First-principles data

MACE-MPA-0 (machine-learned potential) run on Ni2AuIn in P4/mmm, -0.75% biaxial strain in the (100) plane finished: mean atomic volume = 14.8 Å^3/atom
r²SCAN run on Ta₄NbIr₅ (101) surface in P4/mmm, 11.3 Å film finished: average nearest-neighbor distance ⟨d_NN⟩ = 2.680 Å, slab thickness d between the centres of the outermost atoms = 10.59 Å, shortest interatomic contact = 2.611 Å